LiMn₃Cl₈ (C2/m, No. 12)
functional: HSE06
sizes of the largest moments within atomic spheres (Mn): 4.45 μB
sizes of the largest moments within atomic spheres (Cl): 0.10 μB

La₂Ni₃Ge (P6̄m2, No. 187)
functional: HSE06
calculated band gap: 0.00 eV

AgNi₂RuO₆ (R3, No. 146)
functional: r²SCAN+U
energy above hull: 54 meV/atom
density: 6.58 g/cm³

Ga₂Te₅ (Cc, No. 9)
functional: r²SCAN and r²SCAN+rVV10
remark: signs depend on the cell's orientation
electrons' part of the Pockels coefficient (r33): -9.80 pm/V
electrons' part of the Pockels coefficient (r13): -2.51 pm/V
electrons' part of the Pockels coefficient (r51): -3.90 pm/V
electrons' part of the Pockels coefficient (r11): 0.15 pm/V
electrons' part of the Pockels coefficient (r31): 0.04 pm/V
electrons' part of the Pockels coefficient (r42): -0.03 pm/V

WO₂ (Fm3̄m, No. 225)
functional: r²SCAN+U
mean on site force constant (W): 443 N/m
mean on site force constant (O): 277 N/m

La2Ir4GaSi3 (P-4m2)
functional: r²SCAN
elastic constant (C11): 234 GPa
elastic constant (C12): 154 GPa
elastic constant (C13): 129 GPa
elastic constant (C33): 252 GPa
elastic constant (C44): 74.0 GPa
elastic constant (C66): 52.7 GPa

Sn₂GeS₂Se₄ (P3m1, No. 156)
functional: rVV10
energy of formation: -0.26 eV/atom

Rb2SnI3Br (Immm)
functional: r²SCAN+rVV10 shifted to the HSE06 gap
refractive index at long wavelengths: 2.30
electronic permittivity: 5.31
refractive index at 589 nm: 2.28
birefringence at long wavelengths: 0.545
birefringence at 589 nm: 0.286
onset of direct absorption at 1 per μm: 1.21 eV

C₇H₃AgN₂O₆ (P2₁/c, No. 14)
functional: r²SCAN+rVV10
electrons per atom (filled shells, N 2p): 1.8
band centre from the valence band top (filled shells, N 2p): -8.69 eV
electrons per atom (filled shells, H 1s): 0.6
band centre from the valence band top (filled shells, H 1s): -6.68 eV

Mg3Pt3Ga2 (P63/mcm)
functional: r²SCAN
colour CIELAB (L*): 87
colour CIELAB (a*): 4
colour CIELAB (b*): 7
colour CIELAB (C*): 8

Ni(NO₃)₃ (Ima2, No. 46)
functional: r²SCAN+U
mean phonon frequency (Ni): 236 cm-1
mean phonon frequency (N): 879 cm-1
mean phonon frequency (O): 477 cm-1

NiZnGa (Amm2)
functional: r²SCAN
permittivity at 633 nm (ε1): -2.4
permittivity at 633 nm (ε2): 8.7

tetragonal MoSi₂(001)/rhombohedral B(011̄2)
functional: r²SCAN+rVV10
remark: this method failed a lab check: work of separation
work of separation: 3.14 J/m²

Fe₆Al₃VSi₂ (Cmmm, No. 65), uniaxial [001] strain of +0.8%
functional: HISS
density of states within about 0.4 eV of the Fermi level: 0.270 states/eV per atom
energy relative to the unstrained cell: 0.946 meV/atom
uniaxial stress, positive in tension: 3.431 GPa

Pt7InSi2 (I4/mmm), (001) surface
functional: the study of adsorption in BEEF-vdW (on RPBE's structures)
spread of the adsorption energy of CO over BEEF-vdW's ensemble: 0.17 eV

RbYS₂ (P6₃/mmc, No. 194), +2.25% (101̄0) biaxial strain, out-of-plane dimension fixed
functional: PBEsol
lowest optical phonon at the zone centre (negative if imaginary): 41.35 cm⁻¹